AgPt4Se8 (No. 216) | r²SCAN | E_hull 36 meV per atom | cohesive energy of the solid 3.91 eV/atom | Fermi-level density of states 0.43 per eV per atom | band value of the electronic specific heat coefficient 13.3 mJ/(mol K²) | ρ 8.37 g cm⁻³ | formation enthalpy with spin-orbit coupling -0.378 eV/atom